We ran r²SCAN on monoclinic Co2F6Sr [Cm] and found that its magnetic moment is 0.00 μB/formula unit. When cubic MnO4Pd3 [Pm-3n] is calculated with r2SCAN+U, the total spin moment is 0.00 μB per formula unit.